DFT results

Crystal & Symmetry & Functional & Result \\
\hline
BNNa$_{2}$ & Imm2, #44 & r2SCAN meta-GGA & volume of the unit cell 146.0 Å³; number of atoms in the cell 8 \\
N$_{2}$NbSc & R3m, #160 & r2SCAN meta-GGA & unit cell volume (hexagonal axes, Z = 3) 131.5 Å³ \\
Co2SbTe & P-6m2 & r2SCAN+rVV10 & volume of the unit cell 72.20 Å³; number of formula units Z 1; volume per atom 18.05 Å³ \\
GeSiN2O & Cc & DFT (PBEsol) & cell volume V (20 atoms) 259.7 Å³ \\